Calculated properties

| crystal | space group | theory | result |
|---|---|---|---|
| Cd<sub>3</sub>ZnS<sub>4</sub> | I-42m, No. 121 | DFT (r2SCAN) | cell volume V 379.8 Å³; number of formula units Z 2; volume per atom 23.74 Å³ |
| Cs<sub>4</sub>Ni<sub>2</sub>O<sub>5</sub> | C2/c, No. 15 | PBE+U | unit-cell volume 1001 Å³; number of formula units Z 4; volume per atom 22.75 Å³ |
| In<sub>2</sub>Se<sub>3</sub> | Cmc2<sub>1</sub>, No. 36 | r²SCAN+rVV10 | unit-cell volume (20 atoms) 522.6 Å³ |
| Sc<sub>2</sub>TaSn<sub>2</sub>N<sub>2</sub> | P-6m2, No. 187 | DFT (r2SCAN) | conventional cell volume 111.5 Å³; number of formula units Z 1 |